We ran PBEsol on HSE06 bands+SOC on Mg2STe (P3m1) (+1.5% biaxial strain in the (0001) plane) (remark: doubtful) and found that its hole drift mobility perpendicular to the plane of strain (T = 300 K) is 1.655 cm2/V·s.